Simulation summary

Ba₆In₂Zn (space group P4₂/mnm, No. 136) was studied in DFT-r2SCAN, where its conventional cell volume equals 789.1 Å³ and its number of atoms in the cell equals 18.
BCa₃O₃Sb (space group P6₃/mmc, No. 194) was studied in DFT-r2SCAN, where its volume of the conventional unit cell equals 290.6 Å³ and its number of atoms in the cell equals 16.
Within BLYP, TaNO (space group C2/m) is found to have a unit cell volume (24 atoms) of 339.3 Å³ and a volume per atom of 14.14 Å³.
Within DFT-r2SCAN, ordered In₀.₇₅Al₀.₂₅As (space group R3m, No. 160) is found to have a unit-cell volume (hexagonal axes, 24 atoms) of 648.4 Å³.
Sn2S3Se (space group Cm) was studied in r2SCAN+rVV10, where its cell volume equals 573.3 Å³, its number of formula units Z equals 4 and its volume per atom equals 23.89 Å³.
Cd₂MgSeTe₂ (space group Imm2, No. 44) was studied in PET-OMAD-S (machine-learned potential), where its unit cell volume (12 atoms) equals 379.2 Å³.
Within PET-OMat-S (machine-learned potential), Ca₄I₂STe (space group P2/m, No. 10) is found to have a cell volume (8 atoms) of 245.6 Å³ and a volume per atom of 30.71 Å³.
Ta₄Ti₂W (space group P1̄, No. 2) was studied in DFT-r2SCAN, where its unit cell volume equals 121.9 Å³ and its number of formula units Z equals 1.
CoIr₃Re₃W (space group P6̄m2, No. 187) was studied in DFT-r2SCAN, where its unit cell volume equals 113.0 Å³ and its number of formula units Z equals 1.
ordered Ga₀.₂Al₀.₈As (space group Imm2, No. 44) was studied in DFT (LDA), where its volume of the unit cell equals 448.3 Å³ and its number of atoms in the cell equals 20.
Within DFT-PBEsol, Ta7Ru (space group I4/mmm) is found to have a cell volume of 271.8 Å³, a number of formula units Z of 2 and a volume per atom of 16.99 Å³.
Within MACE-MPA-0+D3(BJ) (machine-learned potential), CLaO (space group C2/m, No. 12) is found to have a unit-cell volume of 206.5 Å³, a number of atoms in the cell of 12 and a volume per atom of 17.21 Å³.
Within DFT-r2SCAN, AlB2-type niobium diboride is found to have a unit-cell volume (Z = 1) of 27.69 Å³ and a volume per atom of 9.231 Å³.
Within DFT-PBEsol, Cu2InGaO4 (space group P2/m) is found to have a unit cell volume of 98.22 Å³ and a number of atoms in the cell of 8.
Within DFT-PBEsol, tantalum diphosphide (space group Immm, No. 71) is found to have a unit-cell volume (Z = 4) of 189.1 Å³.
Ta2PtSn3 (space group P3m1) was studied in DFT-r2SCAN, where its unit cell volume (Z = 13) equals 1903 Å³.
Within DFT-HSE06, A15 V3Au (space group Pm-3n) is found to have a unit cell volume (Z = 2) of 112.2 Å³.
Hf4GaN2 (space group Cmcm) was studied in DFT-r2SCAN, where its volume of the unit cell equals 418.3 Å³ and its number of formula units Z equals 4.
Na4Al2Si4O12(O2) (space group Fmm2) was studied in DFT-r2SCAN, where its unit-cell volume (Z = 4) equals 1337 Å³.
Within r2SCAN+rVV10, MoS₈TiW₂ (space group Pmm2, No. 25) is found to have a unit cell volume (12 atoms) of 219.7 Å³.
Within TPSS, Al₂Ta (space group P4/mmm, No. 123) is found to have a cell volume (3 atoms) of 63.24 Å³ and a volume per atom of 21.08 Å³.
Cd₂H₂O₆S (space group C2/c, No. 15) was studied in DFT-r2SCAN, where its volume of the conventional unit cell (44 atoms) equals 521.0 Å³.
PbSc (space group Cmcm, No. 63) was studied in LAK, where its unit cell volume (Z = 4) equals 212.7 Å³ and its volume per atom equals 26.59 Å³.
BiKO₂ (space group Fdd2, No. 43) was studied in r2SCAN+rVV10, where its conventional cell volume equals 581.4 Å³ and its number of formula units Z equals 8.
Within PET-OMat-S (machine-learned potential), Bi₂Cs₂K₂Zn (space group R3̄m, No. 166) is found to have a cell volume (hexagonal axes, Z = 3) of 1080 Å³.
Within DFT-r2SCAN, IrNa₂O₄ (space group Pbam, No. 55) is found to have a unit-cell volume of 168.8 Å³, a number of formula units Z of 2 and a volume per atom of 12.06 Å³.
Within optPBE-vdW, C₂H₇ClN₄O₄S (space group P1̄, No. 2) is found to have a volume of the unit cell of 406.5 Å³ and a number of atoms in the cell of 38.
Ca₃PtZn₂ (space group Pnma, No. 62) was studied in DFT-r2SCAN, where its cell volume V equals 618.5 Å³ and its number of formula units Z equals 4.
Within SevenNet-0 (machine-learned potential), HfSiO4 (space group Fmmm) is found to have a volume of the unit cell (Z = 8) of 1150 Å³.
Within DFT (LDA), Nb2WMoSe8 (space group Imm2) is found to have a cell volume of 491.9 Å³ and a number of formula units Z of 2.
SbSnTe₄ (space group P3̄m1, No. 164) was studied in r2SCAN+rVV10, where its unit cell volume equals 390.0 Å³, its number of atoms in the cell equals 12 and its volume per atom equals 32.50 Å³.
BaNi2Si2 (space group C2/m) was studied in DFT-PBEsol, where its unit cell volume equals 190.4 Å³, its number of formula units Z equals 2 and its volume per atom equals 19.04 Å³.